Computed values

Ge4Mo3N9 in P-6m2 was studied in r2SCAN, where its K0 equals 107 GPa.
Within PET-MAD-S 1.6 (machine-learned potential), B3N2P in No. 44 (-1.5% biaxial strain in the (100) plane) is found to have a κl,avg (300 K) of 150.3 W m⁻¹ K⁻¹ and a Tr(κL)/3 at room temperature with zero isotopic mass variance of 166.5 W m⁻¹ K⁻¹.
C8H8Cl2N4Pd in No. 2 was studied in r²SCAN+rVV10, where its hole effective mass along the a axis equals 4.0 m0.
Within r2SCAN, Pb2FeWO6 in Fm-3m (remark: without LO-TO splitting) is found to have a highest-frequency Γ mode without LO–TO splitting of 768 cm⁻¹.
Within r2SCAN, LaGeS3 in Pna21 is found to have a (ρλ)_max (worst transport axis) of 973 ×10⁻¹⁶ Ω m².
Within r2SCAN, SrPd2Ga2 in No. 139 is found to have an E_form of -0.68 eV per atom.
Ba4O3F2 in No. 12 was studied in r2SCAN, where its hole effective mass along the b axis equals 2.5 m0 and its hole effective mass along the a axis equals 8.8 m0.
Within r²SCAN+U, Fe5Si3O12 in Cc is found to have a DOS effective mass md* of the conduction band of 6.3 m0, an electron effective density of states (Nc) at room temperature of 3.9e+20 per cm³, an energy difference from the first conduction band to the next with the same spin of 0.00 eV, an exchange splitting between the conduction band minima of the two spin channels of 0.05 eV, a hole effective mass of 35 m0 and a mdh* of 14 m0.
Within r2SCAN, V2NiPd in No. 123 is found to have a stiffness matrix element C11 of 219 GPa, a stiffness matrix element C12 of 169 GPa, a stiffness matrix element C13 of 142 GPa, a stiffness matrix element C33 of 336 GPa, a stiffness matrix element C44 of 129 GPa and a stiffness matrix element C66 of 152 GPa.
Within r2SCAN, the Sr2Nb5O9 (201) surface in No. 123 is found to have a surface energy γ of 1.45 J/m².
Within r²SCAN+D3, modified-fluorite RuO2 is found to have a K0 of 269 GPa. In experiments on it, the bulk modulus is 399 GPa (cubic Pa-3).
Within r²SCAN+rVV10 with HSE06 band edges, CH on WSi2N4 is found to have an electron barrier from the bottom layer into the top layer of 1.92 eV.
Within r2SCAN, Mg6PtSn2 in Immm is found to have an unscreened free-carrier plasma energy ħω_p of 4.04 eV, an unscreened plasma energy (minimum over polarisation directions) of 3.85 eV, a lowest plasmon energy of 12.10 eV, a negative of the ratio of the real to the imaginary part of the permittivity at 633 nm of 0.36, a solar absorptance of an opaque sample of 43 % and a visible light transmittance of a 10 nm film of 39 %.
MnRhF6 in No. 148 was studied in PBEsol (remark: not the ground state), where its volume equals 12.2 Å³ per atom.
Within r²SCAN+U, PbNi6O8 in No. 225 is found to have a net spin moment of 0.00 μ_B/atom.
TaOCl2 in No. 12 was studied in r²SCAN+SOC, where its SOC-induced valence-band spin splitting equals 0.00 meV, its valence-band spin-splitting coefficient α equals 0.00 eV Å, its conduction band spin-splitting energy equals 0.00 meV and its SOC-induced spin-splitting parameter α (conduction band) equals 0.00 eV Å.